Simulation summary

Formula & Space group & Functional & Calculated band gap [eV] \\
\hline
orthorhombic BaCa$_7$Br$_8$F$_8$ & Cmm2 & DD-r2SCANH with spin-orbit coupling & 7.75 \\
Ca2P2Se6 & P21/c & HSE06 hybrid DFT & 3.14 \\